Calculations on P41212 SiO2(100) on Fm-3m Al(110) with r²SCAN+rVV10 (remark: this method missed its lab check) yield a film's out-of-plane static permittivity of 4.08.